DFT results

MnN4H8Cl2 (C2/m) by r2SCAN+rVV10 => Neel temperature 1.4 K, mean field temperature 3.9 K, Curie Weiss temperature -6.9 K, magnon bandwidth 0.55 meV, fastest magnon speed 0.50 km/s
CuMg2AlTe4 (I-4) by r2SCAN+rVV10 => magnetic moment 0.0 μB/atom
Sc7Ge2Te2 (Imm2) by r2SCAN => density 4.81 g/cm³, energy above competing phases 41 meV/atom, cohesive energy 4.59 eV/atom, states at Fermi level 0.57 per eV per atom
La11Co5In (C2/m) by r2SCAN => volume 29 Å³/atom